Calculated properties

orthorhombic platinum silicide (Pnma), (010) facet, 5.5 Å thick by PBEsol → average DOS within approximately ±0.4 eV of the Fermi level 0.428 states/eV per atom
K₂S₃O₁₀ (C2) by HSE06 → theoretical minimum direct energy gap 6.90 eV